Ta7Co6 μ phase, -1% (0001) biaxial strain; DFT (PBEsol); DOS near EF (about ±0.4 eV): 1.045 states/eV per atom; strain energy per atom: 4.187 meV per atom; average in-plane stress (σxx + σyy)/2 (tensile > 0): -4.731 GPa